First-principles data

1. vertical BiClTe/Bi2Te3 heterostructure of monolayers: r2SCAN+rVV10 with HSE06 band edges (remark: this method failed a lab check: barrier for holes) valence band offset Ev(Bi2Te3) − Ev(BiClTe) 0.343 eV